- rhombohedral Ga4HgAs4Se in R3m, negative charge carriers (e⁻): HSE06 + spin-orbit coupling Seebeck coefficient at 300 K and a carrier concentration of 1e+18 cm⁻³ -150 μV K⁻¹, Seebeck coefficient at 300 K and a carrier concentration of 1e+19 cm⁻³ -45 μV K⁻¹
- CaTiF6 in Fm-3m, electrons: HSE06 + spin-orbit coupling (remark: The electrons are so heavy that they may hop rather than move in bands, which the calculation assumes) Seebeck coefficient at 300 K and a carrier concentration of 1e+18 cm⁻³ -831 μV K⁻¹, Seebeck coefficient at 300 K and a carrier concentration of 1e+19 cm⁻³ -633 μV K⁻¹, Seebeck coefficient at 300 K and a carrier concentration of 1e+20 cm⁻³ -434 μV K⁻¹, Seebeck coefficient at 300 K and a carrier concentration of 1e+21 cm⁻³ -236 μV K⁻¹
- KPO2F2 in Pnma, holes: r2SCAN + spin-orbit coupling (remark: The holes are so heavy that they may hop rather than move in bands, which the calculation assumes) Seebeck coefficient at 300 K and a carrier concentration of 1e+18 cm⁻³ 768 μV K⁻¹, Seebeck coefficient at 300 K and a carrier concentration of 1e+19 cm⁻³ 569 μV K⁻¹, Seebeck coefficient at 300 K and a carrier concentration of 1e+20 cm⁻³ 371 μV K⁻¹, Seebeck coefficient at 300 K and a carrier concentration of 1e+21 cm⁻³ 171 μV K⁻¹
- rhombohedral NdCsS2 in R-3m, free holes: r2SCAN + spin-orbit coupling Seebeck coefficient at 300 K and a carrier concentration of 1e+18 cm⁻³ 536 μV K⁻¹, Seebeck coefficient at 300 K and a carrier concentration of 1e+19 cm⁻³ 343 μV K⁻¹, Seebeck coefficient at 300 K and a carrier concentration of 1e+20 cm⁻³ 179 μV K⁻¹, Seebeck coefficient at 300 K and a carrier concentration of 1e+21 cm⁻³ 92 μV K⁻¹
- tetragonal Lu2Ba2O5 in P4/mmm, free holes: r2SCAN + spin-orbit coupling Seebeck coefficient at 300 K and a carrier concentration of 1e+18 cm⁻³ 674 μV K⁻¹, Seebeck coefficient at 300 K and a carrier concentration of 1e+19 cm⁻³ 476 μV K⁻¹, Seebeck coefficient at 300 K and a carrier concentration of 1e+20 cm⁻³ 282 μV K⁻¹, Seebeck coefficient at 300 K and a carrier concentration of 1e+21 cm⁻³ 114 μV K⁻¹
- triclinic UK4O5 in P-1, free holes: HSE06 + spin-orbit coupling (remark: The holes are so heavy that they may hop rather than move in bands, which the calculation assumes) Seebeck coefficient at 300 K and a carrier concentration of 1e+18 cm⁻³ 786 μV K⁻¹, Seebeck coefficient at 300 K and a carrier concentration of 1e+19 cm⁻³ 588 μV K⁻¹, Seebeck coefficient at 300 K and a carrier concentration of 1e+20 cm⁻³ 389 μV K⁻¹, Seebeck coefficient at 300 K and a carrier concentration of 1e+21 cm⁻³ 191 μV K⁻¹
- tetragonal Rh2BaGe2 in I4/mmm, free holes: HSE06 + spin-orbit coupling Seebeck coefficient at 300 K and a carrier concentration of 1e+18 cm⁻³ 1 μV K⁻¹, Seebeck coefficient at 300 K and a carrier concentration of 1e+19 cm⁻³ 1 μV K⁻¹, Seebeck coefficient at 300 K and a carrier concentration of 1e+20 cm⁻³ 1 μV K⁻¹, Seebeck coefficient at 300 K and a carrier concentration of 1e+21 cm⁻³ 2 μV K⁻¹
- trigonal Ge3Te2Se in P-3m1, free holes: r2SCAN + spin-orbit coupling (remark: The undoped crystal's own electrons and holes change the coefficient by 10 μV/K or more up to 10¹⁸ per cm³ at 300 K, up to 10¹⁹ at 600 K and up to 10²⁰ at 900 K, and the second set's often at heavier doping and lower temperature too. Those values hang on the gap, and on giving electrons and holes the same relaxation time. r2SCAN usually makes a gap too narrow. HSE06 gives these bands a gap of 0.29 eV) Seebeck coefficient at 300 K and a carrier concentration of 1e+18 cm⁻³ 163 μV K⁻¹, Seebeck coefficient at 300 K and a carrier concentration of 1e+19 cm⁻³ 76 μV K⁻¹, Seebeck coefficient at 300 K and a carrier concentration of 1e+20 cm⁻³ 86 μV K⁻¹
- rhombohedral CaSrTe2 in R-3m, negative charge carriers (e⁻): HSE06 + spin-orbit coupling Seebeck coefficient at 300 K and a carrier concentration of 1e+18 cm⁻³ -478 μV K⁻¹, Seebeck coefficient at 300 K and a carrier concentration of 1e+19 cm⁻³ -283 μV K⁻¹, Seebeck coefficient at 300 K and a carrier concentration of 1e+20 cm⁻³ -112 μV K⁻¹, Seebeck coefficient at 300 K and a carrier concentration of 1e+21 cm⁻³ -27 μV K⁻¹
- triclinic TeO2 in P-1, free holes: r2SCAN + spin-orbit coupling Seebeck coefficient at 300 K and a carrier concentration of 1e+18 cm⁻³ 710 μV K⁻¹, Seebeck coefficient at 300 K and a carrier concentration of 1e+19 cm⁻³ 512 μV K⁻¹, Seebeck coefficient at 300 K and a carrier concentration of 1e+20 cm⁻³ 317 μV K⁻¹, Seebeck coefficient at 300 K and a carrier concentration of 1e+21 cm⁻³ 136 μV K⁻¹
- rhombohedral Al2CaAs2O7 in R32, free holes: r2SCAN + spin-orbit coupling (remark: The holes are so heavy that they may hop rather than move in bands, which the calculation assumes) Seebeck coefficient at 300 K and a carrier concentration of 1e+18 cm⁻³ 821 μV K⁻¹, Seebeck coefficient at 300 K and a carrier concentration of 1e+19 cm⁻³ 622 μV K⁻¹, Seebeck coefficient at 300 K and a carrier concentration of 1e+20 cm⁻³ 424 μV K⁻¹, Seebeck coefficient at 300 K and a carrier concentration of 1e+21 cm⁻³ 227 μV K⁻¹
- rhombohedral ZnCdTe2 in R3m, negative charge carriers (e⁻): HSE06 + spin-orbit coupling Seebeck coefficient at 300 K and a carrier concentration of 1e+18 cm⁻³ -218 μV K⁻¹, Seebeck coefficient at 300 K and a carrier concentration of 1e+19 cm⁻³ -74 μV K⁻¹, Seebeck coefficient at 300 K and a carrier concentration of 1e+20 cm⁻³ -22 μV K⁻¹
- orthorhombic NaKSe in Pnma, free holes: r2SCAN + spin-orbit coupling Seebeck coefficient at 300 K and a carrier concentration of 1e+18 cm⁻³ 599 μV K⁻¹, Seebeck coefficient at 300 K and a carrier concentration of 1e+19 cm⁻³ 402 μV K⁻¹, Seebeck coefficient at 300 K and a carrier concentration of 1e+20 cm⁻³ 222 μV K⁻¹, Seebeck coefficient at 300 K and a carrier concentration of 1e+21 cm⁻³ 81 μV K⁻¹
- orthorhombic InBiBa2S5 in Cmc2_1, free holes: r2SCAN + spin-orbit coupling Seebeck coefficient at 300 K and a carrier concentration of 1e+18 cm⁻³ 564 μV K⁻¹, Seebeck coefficient at 300 K and a carrier concentration of 1e+19 cm⁻³ 367 μV K⁻¹, Seebeck coefficient at 300 K and a carrier concentration of 1e+20 cm⁻³ 186 μV K⁻¹, Seebeck coefficient at 300 K and a carrier concentration of 1e+21 cm⁻³ 45 μV K⁻¹
- InAlAs2 in R3m, electrons: r2SCAN + spin-orbit coupling Seebeck coefficient at 300 K and a carrier concentration of 1e+18 cm⁻³ -183 μV K⁻¹, Seebeck coefficient at 300 K and a carrier concentration of 1e+19 cm⁻³ -59 μV K⁻¹, Seebeck coefficient at 300 K and a carrier concentration of 1e+20 cm⁻³ -63 μV K⁻¹
- monoclinic Sr6Se5 in C2/m, negative charge carriers (e⁻): HSE06 + spin-orbit coupling Seebeck coefficient at 300 K and a carrier concentration of 1e+18 cm⁻³ -523 μV K⁻¹, Seebeck coefficient at 300 K and a carrier concentration of 1e+19 cm⁻³ -326 μV K⁻¹, Seebeck coefficient at 300 K and a carrier concentration of 1e+20 cm⁻³ -146 μV K⁻¹, Seebeck coefficient at 300 K and a carrier concentration of 1e+21 cm⁻³ -30 μV K⁻¹
- rhombohedral NbLiO2 in R3m, negative charge carriers (e⁻): HSE06 + spin-orbit coupling Seebeck coefficient at 300 K and a carrier concentration of 1e+18 cm⁻³ -728 μV K⁻¹, Seebeck coefficient at 300 K and a carrier concentration of 1e+19 cm⁻³ -531 μV K⁻¹, Seebeck coefficient at 300 K and a carrier concentration of 1e+20 cm⁻³ -335 μV K⁻¹, Seebeck coefficient at 300 K and a carrier concentration of 1e+21 cm⁻³ -154 μV K⁻¹
- Te2Se in R3m, electrons: r2SCAN + spin-orbit coupling (remark: The undoped crystal's own electrons and holes change the coefficient by 10 μV/K or more up to 10¹⁹ per cm³ at 600 K and up to 10²⁰ at 900 K, and the second set's often at heavier doping and lower temperature too. Those values hang on the gap, and on giving electrons and holes the same relaxation time. r2SCAN usually makes a gap too narrow. HSE06 gives these bands a gap of 0.41 eV) Seebeck coefficient at 300 K and a carrier concentration of 1e+18 cm⁻³ -301 μV K⁻¹, Seebeck coefficient at 300 K and a carrier concentration of 1e+19 cm⁻³ -139 μV K⁻¹, Seebeck coefficient at 300 K and a carrier concentration of 1e+20 cm⁻³ -107 μV K⁻¹, Seebeck coefficient at 300 K and a carrier concentration of 1e+21 cm⁻³ -23 μV K⁻¹
- LiBaAs in P-6m2, holes: r2SCAN + spin-orbit coupling (remark: The undoped crystal's own electrons and holes change the coefficient by 10 μV/K or more up to 10¹⁸ per cm³ at 900 K, and the second set's often at heavier doping and lower temperature too. Those values hang on the gap, and on giving electrons and holes the same relaxation time. r2SCAN usually makes a gap too narrow. HSE06 gives these bands a gap of 1.20 eV) Seebeck coefficient at 300 K and a carrier concentration of 1e+18 cm⁻³ 421 μV K⁻¹, Seebeck coefficient at 300 K and a carrier concentration of 1e+19 cm⁻³ 232 μV K⁻¹, Seebeck coefficient at 300 K and a carrier concentration of 1e+20 cm⁻³ 96 μV K⁻¹, Seebeck coefficient at 300 K and a carrier concentration of 1e+21 cm⁻³ 38 μV K⁻¹
- rhombohedral Al4Zr3C6 in R-3m, free holes: HSE06 + spin-orbit coupling Seebeck coefficient at 300 K and a carrier concentration of 1e+20 cm⁻³ -1 μV K⁻¹, Seebeck coefficient at 300 K and a carrier concentration of 1e+21 cm⁻³ 2 μV K⁻¹
- tetragonal Bi4Pd4Zr3 in I-42m, negative charge carriers (e⁻): HSE06 + spin-orbit coupling Seebeck coefficient at 300 K and a carrier concentration of 1e+18 cm⁻³ -352 μV K⁻¹, Seebeck coefficient at 300 K and a carrier concentration of 1e+19 cm⁻³ -165 μV K⁻¹, Seebeck coefficient at 300 K and a carrier concentration of 1e+20 cm⁻³ -70 μV K⁻¹, Seebeck coefficient at 300 K and a carrier concentration of 1e+21 cm⁻³ -50 μV K⁻¹
- orthorhombic SrSi6N8 in Imm2, free holes: HSE06 + spin-orbit coupling Seebeck coefficient at 300 K and a carrier concentration of 1e+18 cm⁻³ 674 μV K⁻¹, Seebeck coefficient at 300 K and a carrier concentration of 1e+19 cm⁻³ 476 μV K⁻¹, Seebeck coefficient at 300 K and a carrier concentration of 1e+20 cm⁻³ 285 μV K⁻¹, Seebeck coefficient at 300 K and a carrier concentration of 1e+21 cm⁻³ 124 μV K⁻¹
- DySBr in Pmmn, electrons: r2SCAN + spin-orbit coupling Seebeck coefficient at 300 K and a carrier concentration of 1e+18 cm⁻³ -519 μV K⁻¹, Seebeck coefficient at 300 K and a carrier concentration of 1e+19 cm⁻³ -328 μV K⁻¹, Seebeck coefficient at 300 K and a carrier concentration of 1e+20 cm⁻³ -185 μV K⁻¹, Seebeck coefficient at 300 K and a carrier concentration of 1e+21 cm⁻³ -95 μV K⁻¹
- monoclinic B8O in Cm, free holes: HSE06 + spin-orbit coupling Seebeck coefficient at 300 K and a carrier concentration of 1e+18 cm⁻³ 420 μV K⁻¹, Seebeck coefficient at 300 K and a carrier concentration of 1e+19 cm⁻³ 230 μV K⁻¹, Seebeck coefficient at 300 K and a carrier concentration of 1e+20 cm⁻³ 78 μV K⁻¹, Seebeck coefficient at 300 K and a carrier concentration of 1e+21 cm⁻³ 71 μV K⁻¹
- tetragonal Cu2YLaO2S2 in P4mm, free holes: r2SCAN + spin-orbit coupling Seebeck coefficient at 300 K and a carrier concentration of 1e+18 cm⁻³ 612 μV K⁻¹, Seebeck coefficient at 300 K and a carrier concentration of 1e+19 cm⁻³ 414 μV K⁻¹, Seebeck coefficient at 300 K and a carrier concentration of 1e+20 cm⁻³ 224 μV K⁻¹, Seebeck coefficient at 300 K and a carrier concentration of 1e+21 cm⁻³ 76 μV K⁻¹
- tetragonal Bi2Pd2HfMg in I-42d, negative charge carriers (e⁻): HSE06 + spin-orbit coupling Seebeck coefficient at 300 K and a carrier concentration of 1e+18 cm⁻³ 30 μV K⁻¹, Seebeck coefficient at 300 K and a carrier concentration of 1e+19 cm⁻³ -28 μV K⁻¹, Seebeck coefficient at 300 K and a carrier concentration of 1e+20 cm⁻³ -77 μV K⁻¹, Seebeck coefficient at 300 K and a carrier concentration of 1e+21 cm⁻³ -53 μV K⁻¹
- rhombohedral WS2, negative charge carriers (e⁻): HSE06 + spin-orbit coupling Seebeck coefficient at 300 K and a carrier concentration of 1e+18 cm⁻³ -513 μV K⁻¹, Seebeck coefficient at 300 K and a carrier concentration of 1e+19 cm⁻³ -318 μV K⁻¹, Seebeck coefficient at 300 K and a carrier concentration of 1e+20 cm⁻³ -152 μV K⁻¹, Seebeck coefficient at 300 K and a carrier concentration of 1e+21 cm⁻³ -64 μV K⁻¹
- β-PrZnPO in R-3m, electrons: HSE Seebeck coefficient at 300 K and a carrier concentration of 1e+18 cm⁻³ -557 μV K⁻¹, Seebeck coefficient at 300 K and a carrier concentration of 1e+19 cm⁻³ -361 μV K⁻¹, Seebeck coefficient at 300 K and a carrier concentration of 1e+20 cm⁻³ -187 μV K⁻¹, Seebeck coefficient at 300 K and a carrier concentration of 1e+21 cm⁻³ -60 μV K⁻¹
- 6R-CaGe2 in R-3m, free holes: HSE06 + spin-orbit coupling Seebeck coefficient at 300 K and a carrier concentration of 1e+18 cm⁻³ -41 μV K⁻¹, Seebeck coefficient at 300 K and a carrier concentration of 1e+19 cm⁻³ -41 μV K⁻¹, Seebeck coefficient at 300 K and a carrier concentration of 1e+20 cm⁻³ -37 μV K⁻¹
- rhombohedral LaSrAsTe in R3m, free holes: r2SCAN + spin-orbit coupling (remark: The undoped crystal's own electrons and holes change the coefficient by 10 μV/K or more up to 10¹⁸ per cm³ at 900 K, and the second set's often at heavier doping and lower temperature too. Those values hang on the gap, and on giving electrons and holes the same relaxation time. r2SCAN usually makes a gap too narrow. HSE06 gives these bands a gap of 1.12 eV) Seebeck coefficient at 300 K and a carrier concentration of 1e+18 cm⁻³ 419 μV K⁻¹, Seebeck coefficient at 300 K and a carrier concentration of 1e+19 cm⁻³ 236 μV K⁻¹, Seebeck coefficient at 300 K and a carrier concentration of 1e+20 cm⁻³ 106 μV K⁻¹, Seebeck coefficient at 300 K and a carrier concentration of 1e+21 cm⁻³ 36 μV K⁻¹
- CaCO3 in P321, holes: r2SCAN + spin-orbit coupling Seebeck coefficient at 300 K and a carrier concentration of 1e+18 cm⁻³ 759 μV K⁻¹, Seebeck coefficient at 300 K and a carrier concentration of 1e+19 cm⁻³ 560 μV K⁻¹, Seebeck coefficient at 300 K and a carrier concentration of 1e+20 cm⁻³ 363 μV K⁻¹, Seebeck coefficient at 300 K and a carrier concentration of 1e+21 cm⁻³ 174 μV K⁻¹
- monoclinic YAs3O9 in Cc, negative charge carriers (e⁻): HSE06 + spin-orbit coupling Seebeck coefficient at 300 K and a carrier concentration of 1e+18 cm⁻³ -429 μV K⁻¹, Seebeck coefficient at 300 K and a carrier concentration of 1e+19 cm⁻³ -236 μV K⁻¹, Seebeck coefficient at 300 K and a carrier concentration of 1e+20 cm⁻³ -81 μV K⁻¹